Simulation summary

Task: estimate the r2SCAN result for the (101) surface of MgNiGe (space group Pnma) (ending in Mg2Ge over Ni).
Answer: isotropic part of the surface stress tensor (positive for tension) 0.5 N/m

Task: estimate the r2SCAN result for a (111)-oriented cubic ScAu surface (space group Pm-3m, no. 221) (terminated by a half layer of Au, with Sc beneath).
Answer: isotropic part of the surface stress tensor (positive for tension) 1.9 N/m